At the DFT-r2SCAN level, ZnHg2Se3 in Imm2, #44 (remark: doubtful: two programs disagree under PBEsol) shows a unit-cell volume of 324.5 Å³ and a number of formula units Z of 2.
According to MS1, MgGa2O4 (magnesium gallate) in Cmce, #64 has a unit-cell volume of 307.6 Å³ and a number of atoms in the cell of 28.
According to DFT-r2SCAN, SnFeAg2Se4 in I-42m, #121 has a unit-cell volume of 420.5 Å³ and a number of formula units Z of 2.
At the DFT-r2SCAN level, Sn2BaCs2Te4 in C2/m, #12 shows a unit-cell volume of 776.3 Å³, a number of formula units Z of 2 and a volume per atom of 43.13 Å³.
According to DFT-r2SCAN, Ni2Mg2Ge in C2/c, #15 has a unit-cell volume (Z = 4) of 301.6 Å³.
According to r2SCANh, GaAl15C8S8 in C2 has a unit-cell volume of 971.5 Å³ and a number of formula units Z of 2.
According to r2SCAN+rVV10, Ca3PI3 in Pm-3m, #221 has a unit-cell volume (Z = 1) of 231.7 Å³ and a volume per atom of 33.10 Å³.
At the vdW-DF level, imiterite HgAg2S2 shows a unit-cell volume (Z = 2) of 228.8 Å³.
According to DFT-r2SCAN, LaY2Sn7 in Cmmm has a unit-cell volume of 538.0 Å³ and a number of atoms in the cell of 20.
At the MACE-MPA-0 (machine-learned potential) level, In3P2Sb in Imm2, #44 shows a unit-cell volume (Z = 2) of 351.1 Å³.
According to DFT-HSE06, TaRuPtCu in Pmmm has a unit-cell volume of 57.25 Å³, a number of atoms in the cell of 4 and a volume per atom of 14.31 Å³.
According to DFT (LDA), Co3NiSi8 in Cmmm, #65 has a unit-cell volume of 294.4 Å³ and a number of atoms in the cell of 24.